Simulation summary

| Formula | Symmetry | Theory | Result |
|---|---|---|---|
| Ba4Te3S | Pmmm | r²SCAN+rVV10 | avg. Bader charge (Ba) 1.42 e; avg. Bader charge (Te) -1.40 e; avg. Bader charge (S) -1.50 e |
| CdF6GaRb | Imma | DFT (r2SCAN) | avg. Bader charge (Rb) 0.93 e; avg. Bader charge (Cd) 1.52 e; avg. Bader charge (Ga) 2.21 e; avg. Bader charge (F) -0.78 e |
| CHCuN7 | P212121 | r²SCAN+rVV10 | avg. Bader charge (Cu) 1.13 e; avg. Bader charge (C) 1.09 e; avg. Bader charge (N) -0.34 e; avg. Bader charge (H) 0.14 e |
| NaCaVO4 | Cmcm | DFT (r2SCAN) | avg. Bader charge (Na) 0.89 e; avg. Bader charge (Ca) 1.63 e; avg. Bader charge (V) 2.21 e; avg. Bader charge (O) -1.18 e |
| AgLi2Se4U | P2/m | DFT (r2SCAN) | avg. Bader charge (Li) 0.90 e; avg. Bader charge (Ag) 0.42 e; avg. Bader charge (U) 1.99 e; avg. Bader charge (Se) -1.05 e |
| LaMnSb2 | P4/nmm | r²SCAN+rVV10 | avg. Bader charge (La) 1.47 e; avg. Bader charge (Mn) 0.51 e; avg. Bader charge (Sb) -0.99 e |
| SrSbAs | Cmm2 | r²SCAN+rVV10 | avg. Bader charge (Sr) 1.41 e; avg. Bader charge (Sb) -0.55 e; avg. Bader charge (As) -0.86 e |
| ScCo5Zn7 | Imm2 | DFT (r2SCAN) | avg. Bader charge (Sc) 1.61 e; avg. Bader charge (Co) -0.28 e; avg. Bader charge (Zn) -0.03 e |
| Cl6InKZr | P-31c | r²SCAN+rVV10 | avg. Bader charge (K) 0.87 e; avg. Bader charge (In) 0.86 e; avg. Bader charge (Zr) 2.45 e; avg. Bader charge (Cl) -0.70 e |
| AuLaSi3Sr | Fmmm | DFT (r2SCAN) | avg. Bader charge (Sr) 1.39 e; avg. Bader charge (La) 1.48 e; avg. Bader charge (Au) -1.36 e; avg. Bader charge (Si) -0.50 e |
| CrMo2Si6 | C222 | DFT (r2SCAN) | avg. Bader charge (Mo) 0.14 e; avg. Bader charge (Cr) 0.51 e; avg. Bader charge (Si) -0.13 e |
| Cm2PoO2 | I4/mmm | DFT (r2SCAN) | average QTAIM charge on Cm 1.94 e; avg. Bader charge (Po) -1.19 e; avg. Bader charge (O) -1.34 e |
| HfPd6V | P4/mmm | DFT (r2SCAN) | avg. Bader charge (Hf) 1.84 e; avg. Bader charge (V) 1.26 e; avg. Bader charge (Pd) -0.52 e |
| Rh2YZn2 | P4/mbm | DFT (r2SCAN) | avg. Bader charge (Y) 1.60 e; avg. Bader charge (Rh) -0.94 e; avg. Bader charge (Zn) 0.14 e |
| F2IPbRb | Cmcm | DFT (r2SCAN) | avg. Bader charge (Rb) 0.86 e; avg. Bader charge (Pb) 1.47 e; avg. Bader charge (I) -0.73 e; avg. Bader charge (F) -0.80 e |
| B2BaO6Y | R-3 | DFT (r2SCAN) | avg. Bader charge (Ba) 1.69 e; avg. Bader charge (Y) 2.32 e; avg. Bader charge (B) 2.42 e; avg. Bader charge (O) -1.47 e |
| Cs5H6Rb | C2/m | r²SCAN+rVV10 | avg. Bader charge (Cs) 0.76 e; avg. Bader charge (Rb) 0.78 e; avg. Bader charge (H) -0.76 e |
| Mg2Pd3Si | Cmmm | DFT (r2SCAN) | avg. Bader charge (Mg) 1.59 e; avg. Bader charge (Pd) -1.22 e; avg. Bader charge (Si) 0.47 e |
| LaO6SbZr | P-31c | DFT (r2SCAN) | avg. Bader charge (La) 2.30 e; avg. Bader charge (Zr) 2.67 e; avg. Bader charge (Sb) 3.06 e; avg. Bader charge (O) -1.34 e |
| AlCoHfNi | F-43m | DFT (r2SCAN) | avg. Bader charge (Hf) 1.48 e; avg. Bader charge (Co) -1.30 e; avg. Bader charge (Ni) -1.46 e; avg. Bader charge (Al) 1.28 e |
| Al2InRh5Y2 | P4/mbm | DFT (r2SCAN) | avg. Bader charge (Y) 1.72 e; avg. Bader charge (Rh) -1.52 e; avg. Bader charge (In) 0.48 e; avg. Bader charge (Al) 1.83 e |
| LaSc2Ga4 | Immm | DFT (r2SCAN) | avg. Bader charge (La) 1.42 e; avg. Bader charge (Sc) 1.52 e; avg. Bader charge (Ga) -1.11 e |
| Ga3Rh2RuSc3 | P-62m | DFT (r2SCAN) | avg. Bader charge (Sc) 1.56 e; avg. Bader charge (Ru) -1.13 e; avg. Bader charge (Rh) -1.56 e; avg. Bader charge (Ga) -0.15 e |
| C2CuSnTi4 | P-6m2 | DFT (r2SCAN) | avg. Bader charge (Ti) 1.50 e; avg. Bader charge (Cu) -1.00 e; avg. Bader charge (Sn) -0.87 e; avg. Bader charge (C) -2.07 e |